Computed values

compound, symmetry, theory, heat of formation [eV atom⁻¹]
TiNi₄Al₃, No. 123, r2SCAN meta-GGA, -0.6